DFT results

* Zr4In3 (space group P6/mmm): r2SCAN meta-GGA plasma frequency 3.79 eV, rms Fermi velocity 5.91 ×10⁵ m/s, resistivity times mean free path 21.6 ×10⁻¹⁶ Ω m², lowest plasma frequency 2.99 eV, highest plasma frequency 5.02 eV, resistivity times mean free path along best axis 13.4 ×10⁻¹⁶ Ω m²
* tetragonal Ba2In5Mg3 (space group P-4m2): r2SCAN meta-GGA plasma frequency 4.12 eV, rms Fermi velocity 6.84 ×10⁵ m/s, resistivity times mean free path 21.4 ×10⁻¹⁶ Ω m², lowest plasma frequency 2.78 eV, highest plasma frequency 4.65 eV, resistivity times mean free path along best axis 17.1 ×10⁻¹⁶ Ω m²
* BaOsH9 (space group P63/mmc): r2SCAN meta-GGA plasma frequency 2.34 eV, rms Fermi velocity 4.43 ×10⁵ m/s, resistivity times mean free path 41.5 ×10⁻¹⁶ Ω m², lowest plasma frequency 0.98 eV, highest plasma frequency 3.81 eV, resistivity times mean free path along best axis 16.1 ×10⁻¹⁶ Ω m²
* BaAg4Ge (space group Cmcm): r2SCAN meta-GGA plasma frequency 2.77 eV, rms Fermi velocity 4.93 ×10⁵ m/s, resistivity times mean free path 33.6 ×10⁻¹⁶ Ω m², lowest plasma frequency 2.37 eV, highest plasma frequency 2.98 eV, resistivity times mean free path along best axis 29.7 ×10⁻¹⁶ Ω m²
* GaRh3O6 (space group P2/m): r2SCAN meta-GGA plasma frequency 2.82 eV, rms Fermi velocity 4.17 ×10⁵ m/s, resistivity times mean free path 28.1 ×10⁻¹⁶ Ω m², lowest plasma frequency 0.16 eV, highest plasma frequency 4.10 eV, resistivity times mean free path along best axis 15.1 ×10⁻¹⁶ Ω m²
* rhombohedral PaSn4Ti6 (space group R-3m): r2SCAN meta-GGA plasma frequency 2.05 eV, rms Fermi velocity 2.30 ×10⁵ m/s, resistivity times mean free path 28.8 ×10⁻¹⁶ Ω m², lowest plasma frequency 1.67 eV, highest plasma frequency 2.22 eV, resistivity times mean free path along best axis 25.6 ×10⁻¹⁶ Ω m²
* orthorhombic B4Co6HfLa (space group Pmmm): r2SCAN meta-GGA plasma frequency 2.52 eV, rms Fermi velocity 3.58 ×10⁵ m/s, resistivity times mean free path 30.9 ×10⁻¹⁶ Ω m², lowest plasma frequency 1.09 eV, highest plasma frequency 3.94 eV, resistivity times mean free path along best axis 13.3 ×10⁻¹⁶ Ω m²
* tetragonal IrPd3Sc2Si4 (space group P-4m2): r2SCAN meta-GGA plasma frequency 4.42 eV, rms Fermi velocity 5.65 ×10⁵ m/s, resistivity times mean free path 14.9 ×10⁻¹⁶ Ω m², lowest plasma frequency 4.36 eV, highest plasma frequency 4.54 eV, resistivity times mean free path along best axis 14.7 ×10⁻¹⁶ Ω m²
* K3Mn2I8 (space group R-3m): r2SCAN+U+rVV10 plasma frequency 1.16 eV, rms Fermi velocity 1.88 ×10⁵ m/s, resistivity times mean free path 77.7 ×10⁻¹⁶ Ω m², lowest plasma frequency 0.18 eV, highest plasma frequency 1.42 eV, resistivity times mean free path along best axis 52.5 ×10⁻¹⁶ Ω m²
* tetragonal CoMnTa4 (space group I422): r2SCAN meta-GGA plasma frequency 3.22 eV, rms Fermi velocity 2.65 ×10⁵ m/s, resistivity times mean free path 13.7 ×10⁻¹⁶ Ω m², lowest plasma frequency 3.02 eV, highest plasma frequency 3.60 eV, resistivity times mean free path along best axis 10.9 ×10⁻¹⁶ Ω m²
* rhombohedral As8CuPt3 (space group R-3): r2SCAN meta-GGA plasma frequency 2.93 eV, rms Fermi velocity 4.30 ×10⁵ m/s, resistivity times mean free path 26.6 ×10⁻¹⁶ Ω m², lowest plasma frequency 2.70 eV, highest plasma frequency 3.34 eV, resistivity times mean free path along best axis 21.7 ×10⁻¹⁶ Ω m²
* orthorhombic Co5PdPt6 (space group Cmmm): r2SCAN meta-GGA plasma frequency 5.49 eV, rms Fermi velocity 5.55 ×10⁵ m/s, resistivity times mean free path 11.0 ×10⁻¹⁶ Ω m², lowest plasma frequency 4.61 eV, highest plasma frequency 5.92 eV, resistivity times mean free path along best axis 9.59 ×10⁻¹⁶ Ω m²
* orthorhombic Pd2RhScSn3Y2 (space group Amm2): r2SCAN meta-GGA plasma frequency 3.08 eV, rms Fermi velocity 4.46 ×10⁵ m/s, resistivity times mean free path 24.1 ×10⁻¹⁶ Ω m², lowest plasma frequency 1.84 eV, highest plasma frequency 4.64 eV, resistivity times mean free path along best axis 11.4 ×10⁻¹⁶ Ω m²
* orthorhombic CaCoSn2 (space group Cmcm): r2SCAN meta-GGA plasma frequency 3.17 eV, rms Fermi velocity 4.65 ×10⁵ m/s, resistivity times mean free path 24.4 ×10⁻¹⁶ Ω m², lowest plasma frequency 1.74 eV, highest plasma frequency 4.10 eV, resistivity times mean free path along best axis 14.5 ×10⁻¹⁶ Ω m²
* orthorhombic RhSnY (space group Pnma): r2SCAN meta-GGA plasma frequency 2.95 eV, rms Fermi velocity 3.76 ×10⁵ m/s, resistivity times mean free path 23.2 ×10⁻¹⁶ Ω m², lowest plasma frequency 2.52 eV, highest plasma frequency 3.36 eV, resistivity times mean free path along best axis 17.1 ×10⁻¹⁶ Ω m²
* YMgAl2 (space group P4/mmm): r2SCAN meta-GGA plasma frequency 4.97 eV, rms Fermi velocity 8.32 ×10⁵ m/s, resistivity times mean free path 17.3 ×10⁻¹⁶ Ω m², lowest plasma frequency 4.92 eV, highest plasma frequency 5.06 eV, resistivity times mean free path along best axis 16.3 ×10⁻¹⁶ Ω m²